Computed values

compound, space group, theory, remark, result
La3NS3, Pnma, r²SCAN, -, "lattice thermal conductivity along the a axis at room temperature from the Boltzmann transport equation with r2SCAN 1.30 W/(m·K); component of the lattice thermal conductivity tensor along b at room temperature (DFT-r2SCAN, BTE) 3.61 W/(m·K); c-axis lattice thermal conductivity at room temperature from the Boltzmann transport equation with r2SCAN 1.39 W/(m·K); Λ50 at room temperature (phonon BTE, r2SCAN) 14.6 nm; Tr(κL)/3 of the isotopically pure material at room temperature (BTE, r2SCAN functional) 2.11 W/(m·K); four-phonon scattering fraction for heat-carrying modes at room temperature from the Boltzmann transport equation with r2SCAN 5.5 %"
ordered Mg0.5Cd0.5Te, P-4m2, r²SCAN+rVV10, -, "lattice thermal conductivity along the a axis at room temperature from the Boltzmann transport equation with r2SCAN 5.51 W/(m·K); component of the lattice thermal conductivity tensor along b at room temperature (DFT-r2SCAN, BTE) 5.51 W/(m·K); c-axis lattice thermal conductivity at room temperature from the Boltzmann transport equation with r2SCAN 4.85 W/(m·K); Λ50 at room temperature (phonon BTE, r2SCAN) 110.6 nm; Tr(κL)/3 of the isotopically pure material at room temperature (BTE, r2SCAN functional) 5.40 W/(m·K); r2SCAN+rVV10 four-phonon scattering fraction for heat-carrying modes at room temperature 24 %"
Cu2MgSiS4, Pmn21, r²SCAN, -, "lattice thermal conductivity along the a axis at room temperature from the Boltzmann transport equation with r2SCAN 5.38 W/(m·K); component of the lattice thermal conductivity tensor along b at room temperature (DFT-r2SCAN, BTE) 4.15 W/(m·K); c-axis lattice thermal conductivity at room temperature from the Boltzmann transport equation with r2SCAN 4.99 W/(m·K); Λ50 at room temperature (phonon BTE, r2SCAN) 137.0 nm; Tr(κL)/3 of the isotopically pure material at room temperature (BTE, r2SCAN functional) 4.87 W/(m·K); four-phonon scattering fraction for heat-carrying modes at room temperature from the Boltzmann transport equation with r2SCAN 11.0 %"
MgHg2CdTe4, I-42m, r²SCAN, -, "lattice thermal conductivity along the a axis at room temperature from the Boltzmann transport equation with r2SCAN 0.90 W/(m·K); component of the lattice thermal conductivity tensor along b at room temperature (DFT-r2SCAN, BTE) 0.90 W/(m·K); c-axis lattice thermal conductivity at room temperature from the Boltzmann transport equation with r2SCAN 0.63 W/(m·K); Λ50 at room temperature (phonon BTE, r2SCAN) 24.5 nm; Tr(κL)/3 of the isotopically pure material at room temperature (BTE, r2SCAN functional) 0.81 W/(m·K); four-phonon scattering fraction for heat-carrying modes at room temperature from the Boltzmann transport equation with r2SCAN 32.6 %"
tin selenohypodiphosphate (Sn2P2Se6), P21/c, r²SCAN+rVV10, -, "lattice thermal conductivity along the a axis at room temperature from the Boltzmann transport equation with r2SCAN 0.59 W/(m·K); component of the lattice thermal conductivity tensor along b at room temperature (DFT-r2SCAN, BTE) 0.40 W/(m·K); c-axis lattice thermal conductivity at room temperature from the Boltzmann transport equation with r2SCAN 0.50 W/(m·K); Λ50 at room temperature (phonon BTE, r2SCAN) 15.3 nm; Tr(κL)/3 of the isotopically pure material at room temperature (BTE, r2SCAN functional) 0.48 W/(m·K); four-phonon scattering fraction for heat-carrying modes at room temperature from the Boltzmann transport equation with r2SCAN 16.1 %"
Ca3ZnO4, P63mc, r²SCAN, -, "lattice thermal conductivity along the a axis at room temperature from the Boltzmann transport equation with r2SCAN 6.93 W/(m·K); component of the lattice thermal conductivity tensor along b at room temperature (DFT-r2SCAN, BTE) 6.93 W/(m·K); c-axis lattice thermal conductivity at room temperature from the Boltzmann transport equation with r2SCAN 16.23 W/(m·K); Λ50 at room temperature (phonon BTE, r2SCAN) 64.7 nm; Tr(κL)/3 of the isotopically pure material at room temperature (BTE, r2SCAN functional) 10.16 W/(m·K); four-phonon contribution to the total scattering rate of heat-carrying phonons at room temperature (r2SCAN) 5.99 %"
RbBaSb, Pnma, r²SCAN, -, "lattice thermal conductivity along the a axis at room temperature from the Boltzmann transport equation with r2SCAN 0.56 W/(m·K); component of the lattice thermal conductivity tensor along b at room temperature (DFT-r2SCAN, BTE) 0.59 W/(m·K); c-axis lattice thermal conductivity at room temperature from the Boltzmann transport equation with r2SCAN 0.59 W/(m·K); Λ50 at room temperature (phonon BTE, r2SCAN) 3.8 nm; Tr(κL)/3 of the isotopically pure material at room temperature (BTE, r2SCAN functional) 0.58 W/(m·K); four-phonon scattering fraction for heat-carrying modes at room temperature from the Boltzmann transport equation with r2SCAN 16.0 %"
HfWRe2N6, Cmcm, r²SCAN, -, "lattice thermal conductivity along the a axis at room temperature from the Boltzmann transport equation with r2SCAN 45.86 W/(m·K); component of the lattice thermal conductivity tensor along b at room temperature (DFT-r2SCAN, BTE) 41.69 W/(m·K); c-axis lattice thermal conductivity at room temperature from the Boltzmann transport equation with r2SCAN 11.00 W/(m·K); Λ50 at room temperature (phonon BTE, r2SCAN) 73.7 nm; Tr(κL)/3 of the isotopically pure material at room temperature (BTE, r2SCAN functional) 34.17 W/(m·K); four-phonon scattering fraction for heat-carrying modes at room temperature from the Boltzmann transport equation with r2SCAN 4.0 %"
HgCd2O3, R-3m, r²SCAN, -, "lattice thermal conductivity along the a axis at room temperature from the Boltzmann transport equation with r2SCAN 5.12 W/(m·K); component of the lattice thermal conductivity tensor along b at room temperature (DFT-r2SCAN, BTE) 5.12 W/(m·K); c-axis lattice thermal conductivity at room temperature from the Boltzmann transport equation with r2SCAN 6.95 W/(m·K); Λ50 at room temperature (phonon BTE, r2SCAN) 30.0 nm; Tr(κL)/3 of the isotopically pure material at room temperature (BTE, r2SCAN functional) 5.77 W/(m·K); four-phonon scattering fraction for heat-carrying modes at room temperature from the Boltzmann transport equation with r2SCAN 8.4 %"
CdGaPS, R3m, r²SCAN+rVV10, -, "lattice thermal conductivity along the a axis at room temperature from the Boltzmann transport equation with r2SCAN 20.85 W/(m·K); component of the lattice thermal conductivity tensor along b at room temperature (DFT-r2SCAN, BTE) 20.85 W/(m·K); c-axis lattice thermal conductivity at room temperature from the Boltzmann transport equation with r2SCAN 15.56 W/(m·K); Λ50 at room temperature (phonon BTE, r2SCAN) 106.6 nm; Tr(κL)/3 of the isotopically pure material at room temperature (BTE, r2SCAN functional) 20.14 W/(m·K); four-phonon scattering fraction for heat-carrying modes at room temperature from the Boltzmann transport equation with r2SCAN 18.1 %"
Ag2MgSnTe4, I-42m, r²SCAN+rVV10, -, "lattice thermal conductivity along the a axis at room temperature from the Boltzmann transport equation with r2SCAN 1.07 W/(m·K); component of the lattice thermal conductivity tensor along b at room temperature (DFT-r2SCAN, BTE) 1.07 W/(m·K); c-axis lattice thermal conductivity at room temperature from the Boltzmann transport equation with r2SCAN 0.84 W/(m·K); Λ50 at room temperature (phonon BTE, r2SCAN) 23.5 nm; Tr(κL)/3 of the isotopically pure material at room temperature (BTE, r2SCAN functional) 1.00 W/(m·K); four-phonon scattering fraction for heat-carrying modes at room temperature from the Boltzmann transport equation with r2SCAN 32.3 %"
Y3CoO6, Cmc21, r²SCAN, without scattering by spins, "lattice thermal conductivity along the a axis at room temperature from the Boltzmann transport equation with r2SCAN 3.33 W/(m·K); component of the lattice thermal conductivity tensor along b at room temperature (DFT-r2SCAN, BTE) 2.93 W/(m·K); c-axis lattice thermal conductivity at room temperature from the Boltzmann transport equation with r2SCAN 4.85 W/(m·K); Tr(κL)/3 of the isotopically pure material at room temperature (BTE, r2SCAN functional) 3.70 W/(m·K); highest principal lattice thermal conductivity (LTC) at room temperature from an r2SCAN phonon BTE calculation 4.85 W/(m·K)"